| compound | space group | functional | volume of the unit cell (hexagonal axes) [Å³] | number of formula units Z |
|---|---|---|---|---|
| Th3AsN3 | R3m | DFT (r2SCAN) | 411.2 | 3 |